DFT results

VTa$_{2}$B$_{4}$C (#194)
functional: r²SCAN
volume of the unit cell (Z = 2): 145.6 Å³